Calculations on tetragonal VCo3Ni4 [I4/mmm, tetragonal] with r2SCAN yield a formation energy relative to the convex hull of 61 meV atom⁻¹, a cohesive energy of 4.74 eV per atom, a DOS(EF) of 0.69 per eV per atom, a bare linear specific-heat coefficient γb of 13.12 mJ/(mol K²) and a density of 8.85 g cm⁻³.

Calculations on rhombohedral Hf3Al4C6 [R-3m, rhombohedral] with r2SCAN yield a formation energy relative to the convex hull of 20 meV atom⁻¹, a cohesive energy of 6.70 eV per atom, a DOS(EF) of 0.14 per eV per atom, a bare linear specific-heat coefficient γb of 4.2 mJ/(mol K²), a density of 7.68 g cm⁻³ and an E_form (SOC) of -0.613 eV per atom.

With r2SCAN, we obtain for trigonal NbW3Fe8 [P3m1, trigonal] a formation energy relative to the convex hull of 113 meV atom⁻¹, a cohesive energy of 5.55 eV per atom, a DOS(EF) of 0.56 per eV per atom, a bare linear specific-heat coefficient γb of 16.0 mJ/(mol K²), a density of 11.5 g cm⁻³ and an E_form (SOC) of 0.098 eV per atom.

With r2SCAN, we obtain for monoclinic Y5Co [C2/m, monoclinic] a formation energy relative to the convex hull of 44 meV atom⁻¹, a cohesive energy of 4.22 eV per atom, a DOS(EF) of 0.68 per eV per atom, a bare linear specific-heat coefficient γb of 9.66 mJ/(mol K²) and a density of 4.83 g cm⁻³.

Calculations on tetragonal La2Rh3ZnP4 [P-4m2, tetragonal] with r2SCAN yield a formation energy relative to the convex hull of 42 meV atom⁻¹, a cohesive energy of 5.04 eV per atom, a DOS(EF) of 0.31 per eV per atom, a bare linear specific-heat coefficient γb of 7.4 mJ/(mol K²) and a density of 7.46 g cm⁻³.

With r²SCAN+rVV10, we obtain for cubic PtZr6Br15 [Im-3m, cubic] a formation energy relative to the convex hull of 7 meV atom⁻¹, a cohesive energy of 4.46 eV per atom, a DOS(EF) of 0.49 per eV per atom, a bare linear specific-heat coefficient γb of 25.3 mJ/(mol K²), a density of 5.15 g cm⁻³ and an E_form (SOC) of -1.542 eV per atom.

With r2SCAN, we obtain for orthorhombic EuNb8O14 [Pbam, orthorhombic] a formation energy relative to the convex hull of 0.0 meV atom⁻¹, a cohesive energy of 6.82 eV per atom, a DOS(EF) of 0.18 per eV per atom, a bare linear specific-heat coefficient γb of 9.7 mJ/(mol K²) and a density of 6.58 g cm⁻³.

Calculations on orthorhombic VRu2Zn [Cmcm, orthorhombic] with r2SCAN yield a formation energy relative to the convex hull of 29 meV atom⁻¹, a cohesive energy of 4.96 eV per atom, a DOS(EF) of 0.69 per eV per atom, a bare linear specific-heat coefficient γb of 6.48 mJ/(mol K²) and a density of 9.99 g cm⁻³.

Calculations on MgCrIn5 [P4/mmm] with r2SCAN yield a formation energy relative to the convex hull of 65 meV atom⁻¹, a cohesive energy of 2.44 eV per atom, a DOS(EF) of 0.39 per eV per atom, a bare linear specific-heat coefficient γb of 6.51 mJ/(mol K²) and a density of 6.49 g cm⁻³.

Calculations on rhombohedral Fe2Bi3 [R-3c, rhombohedral] with r2SCAN yield a formation energy relative to the convex hull of 324 meV atom⁻¹, a cohesive energy of 2.91 eV per atom, a DOS(EF) of 0.55 per eV per atom, a bare linear specific-heat coefficient γb of 6.45 mJ/(mol K²), a density of 10.25 g cm⁻³ and an E_form (SOC) of 0.362 eV per atom.

With r2SCAN, we obtain for orthorhombic Ni6PdCu5 [Immm, orthorhombic] a formation energy relative to the convex hull of 104 meV atom⁻¹, a cohesive energy of 4.22 eV per atom, a DOS(EF) of 0.98 per eV per atom, a bare linear specific-heat coefficient γb of 27.6 mJ/(mol K²) and a density of 9.55 g cm⁻³.

With r2SCAN, we obtain for orthorhombic Sc2PdAuGa4 [Amm2, orthorhombic] a formation energy relative to the convex hull of 0.0 meV atom⁻¹, a cohesive energy of 4.09 eV per atom, a DOS(EF) of 0.24 per eV per atom, a bare linear specific-heat coefficient γb of 4.64 mJ/(mol K²), a density of 8.15 g cm⁻³ and an E_form (SOC) of -0.730 eV per atom.

With r2SCAN, we obtain for rhombohedral Sc3Ni8Pd [R3m, rhombohedral] a formation energy relative to the convex hull of 1 meV atom⁻¹, a cohesive energy of 4.90 eV per atom, a DOS(EF) of 0.84 per eV per atom, a bare linear specific-heat coefficient γb of 23.6 mJ/(mol K²) and a density of 7.55 g cm⁻³.

With r²SCAN+rVV10, we obtain for monoclinic Rb3LiU2Se6 [C2/m, monoclinic] a formation energy relative to the convex hull of 8 meV atom⁻¹, a cohesive energy of 4.26 eV per atom, a DOS(EF) of 0.20 per eV per atom, a bare linear specific-heat coefficient γb of 5.5 mJ/(mol K²), a density of 5.54 g cm⁻³ and an E_form (SOC) of -1.579 eV per atom.

With r2SCAN, we obtain for tetragonal La2Ir5P2 [P4/mmm, tetragonal] a formation energy relative to the convex hull of 143 meV atom⁻¹, a cohesive energy of 6.41 eV per atom, a DOS(EF) of 0.27 per eV per atom, a bare linear specific-heat coefficient γb of 5.67 mJ/(mol K²), a density of 13.68 g cm⁻³ and an E_form (SOC) of -0.802 eV per atom.

Calculations on tetragonal Ru2PtAl3 [P4/mmm, tetragonal] with r2SCAN yield a formation energy relative to the convex hull of 51 meV atom⁻¹, a cohesive energy of 5.74 eV per atom, a DOS(EF) of 0.38 per eV per atom, a bare linear specific-heat coefficient γb of 5.34 mJ/(mol K²), a density of 9.77 g cm⁻³ and an E_form (SOC) of -0.885 eV per atom.

With r2SCAN, we obtain for tetragonal Pd6CuSn2 [P42/mnm, tetragonal] a formation energy relative to the convex hull of 5 meV atom⁻¹, a cohesive energy of 4.33 eV per atom, a DOS(EF) of 0.39 per eV per atom, a bare linear specific-heat coefficient γb of 8.28 mJ/(mol K²), a density of 11.12 g cm⁻³ and an E_form (SOC) of -0.435 eV per atom.

With r2SCAN, we obtain for orthorhombic Y3Au2Zn3 [Cmcm, orthorhombic] a formation energy relative to the convex hull of 52 meV atom⁻¹, a cohesive energy of 3.59 eV per atom, a DOS(EF) of 0.75 per eV per atom, a bare linear specific-heat coefficient γb of 14.16 mJ/(mol K²), a density of 8.35 g cm⁻³ and an E_form (SOC) of -0.662 eV per atom.

With r2SCAN, we obtain for BaMg6Zn3 [P21/m] a formation energy relative to the convex hull of 51 meV atom⁻¹, a cohesive energy of 1.76 eV per atom, a DOS(EF) of 0.44 per eV per atom, a bare linear specific-heat coefficient γb of 10.4 mJ/(mol K²) and a density of 3.44 g cm⁻³.

Calculations on trigonal Cu7Te4 [P-3m1, trigonal] with r2SCAN yield a formation energy relative to the convex hull of 0.0 meV atom⁻¹, a cohesive energy of 3.38 eV per atom, a DOS(EF) of 0.27 per eV per atom, a bare linear specific-heat coefficient γb of 7.0 mJ/(mol K²), a density of 7.31 g cm⁻³ and an E_form (SOC) of -0.075 eV per atom.

With r2SCAN, we obtain for rhombohedral Ca4Pt2AgAu [R-3m, rhombohedral] a formation energy relative to the convex hull of 37 meV atom⁻¹, a cohesive energy of 4.02 eV per atom, a DOS(EF) of 0.50 per eV per atom, a bare linear specific-heat coefficient γb of 9.36 mJ/(mol K²), a density of 7.97 g cm⁻³ and an E_form (SOC) of -0.737 eV per atom.

With r2SCAN, we obtain for orthorhombic ordered Ba0.5Ca0.5Ga [Pnma, orthorhombic] a formation energy relative to the convex hull of 29 meV atom⁻¹, a cohesive energy of 2.93 eV per atom, a DOS(EF) of 0.37 per eV per atom, a bare linear specific-heat coefficient γb of 1.72 mJ/(mol K²) and a density of 4.10 g cm⁻³.

Calculations on hexagonal HfCr6P4 [P-6m2, hexagonal] with r2SCAN yield a formation energy relative to the convex hull of 32 meV atom⁻¹, a cohesive energy of 4.27 eV per atom, a DOS(EF) of 0.43 per eV per atom, a bare linear specific-heat coefficient γb of 11.1 mJ/(mol K²), a density of 6.98 g cm⁻³ and an E_form (SOC) of -0.561 eV per atom.

Calculations on cubic Ni4PdIn [F-43m, cubic] with r2SCAN yield a formation energy relative to the convex hull of 128 meV atom⁻¹, a cohesive energy of 4.25 eV per atom, a DOS(EF) of 0.74 per eV per atom, a bare linear specific-heat coefficient γb of 10.44 mJ/(mol K²) and a density of 9.96 g cm⁻³.

Calculations on hexagonal ZrV6Ge6 [P6/mmm, hexagonal] with r2SCAN yield a formation energy relative to the convex hull of 0.0 meV atom⁻¹, a cohesive energy of 4.87 eV per atom, a DOS(EF) of 0.41 per eV per atom, a bare linear specific-heat coefficient γb of 12.5 mJ/(mol K²) and a density of 7.13 g cm⁻³.

With r2SCAN, we obtain for Ti5Au [Cmmm] a formation energy relative to the convex hull of 69 meV atom⁻¹, a cohesive energy of 4.66 eV per atom, a DOS(EF) of 0.59 per eV per atom, a bare linear specific-heat coefficient γb of 8.34 mJ/(mol K²), a density of 7.06 g cm⁻³ and an E_form (SOC) of -0.209 eV per atom.

Calculations on monoclinic Cu2NiSe3 [Cc, monoclinic] with r2SCAN yield a formation energy relative to the convex hull of 55 meV atom⁻¹, a cohesive energy of 3.56 eV per atom, a DOS(EF) of 0.63 per eV per atom, a bare linear specific-heat coefficient γb of 8.94 mJ/(mol K²) and a density of 5.90 g cm⁻³.

Calculations on orthorhombic CaInSb [Cmcm, orthorhombic] with r²SCAN+rVV10 yield a formation energy relative to the convex hull of 0.0 meV atom⁻¹, a cohesive energy of 3.34 eV per atom, a DOS(EF) of 0.06 per eV per atom, a bare linear specific-heat coefficient γb of 0.45 mJ/(mol K²), a density of 4.99 g cm⁻³ and an E_form (SOC) of -0.793 eV per atom.

Calculations on hexagonal Sc3PdAl3Si2 [P-62m, hexagonal] with r2SCAN yield a formation energy relative to the convex hull of 0.0 meV atom⁻¹, a cohesive energy of 4.86 eV per atom, a DOS(EF) of 0.40 per eV per atom, a bare linear specific-heat coefficient γb of 8.37 mJ/(mol K²) and a density of 4.09 g cm⁻³.

Calculations on tetragonal TaPd6Pt [I4/mmm, tetragonal] with r2SCAN yield a formation energy relative to the convex hull of 16 meV atom⁻¹, a cohesive energy of 5.15 eV per atom, a DOS(EF) of 0.39 per eV per atom, a bare linear specific-heat coefficient γb of 7.36 mJ/(mol K²), a density of 13.89 g cm⁻³ and an E_form (SOC) of -0.365 eV per atom.

Calculations on cubic Pd2CuSn [Fm-3m, cubic] with r2SCAN yield a formation energy relative to the convex hull of 11 meV atom⁻¹, a cohesive energy of 4.22 eV per atom, a DOS(EF) of 0.36 per eV per atom, a bare linear specific-heat coefficient γb of 3.40 mJ/(mol K²), a density of 10.67 g cm⁻³ and an E_form (SOC) of -0.379 eV per atom. When Pd2CuSn (cabriite, Pmmm) is measured, the density is 11.1 g/cm³.

With r2SCAN, we obtain for monoclinic TiCr [P21/m, monoclinic] a formation energy relative to the convex hull of 76 meV atom⁻¹, a cohesive energy of 4.01 eV per atom, a DOS(EF) of 0.67 per eV per atom, a bare linear specific-heat coefficient γb of 3.16 mJ/(mol K²) and a density of 5.58 g cm⁻³.